Computed values

BiBr2HgO (C2/m, No. 12) by r2SCAN+rVV10 → unit-cell volume (20 atoms) 481.4 Å³
B3As (R3) by r2SCAN → unit-cell volume (hexagonal axes, Z = 15) 654.6 Å³
Mo2Br7Cl (Cm) by rVV10 → unit-cell volume 541.6 Å³, number of formula units Z 2, volume per atom 27.08 Å³
Hf5NiPtTi (Pmm2, No. 25) by r2SCAN → unit-cell volume (8 atoms) 148.3 Å³
CSi4Sn3 (R3m, No. 160) by PBEsol → unit-cell volume (hexagonal axes) 545.1 Å³, number of atoms in the cell 24
Gd2O5Zn2 (Pbcn, No. 60) by r2SCAN → unit-cell volume (Z = 4) 478.1 Å³
C3N2Nb6 (C2/m, No. 12) by r2SCAN → unit-cell volume 263.1 Å³, number of atoms in the cell 22
Ba2CI2N2 (C2/m, No. 12) by r2SCAN → unit-cell volume (14 atoms) 422.3 Å³